Calculations on stannite Cu2CdSiTe4 in I-42m with r2SCAN+D3(BJ)-ATM yield a cell volume V (16 atoms) of 441.6 Å³.